{"formula": "CaCoTi2O6", "sg": "R3", "xc": "derived from displacements and Berry phases for the dielectric response (r2SCAN+U)", "average frequency ω_avg of the polar lattice vibrations [cm^-1]": 297}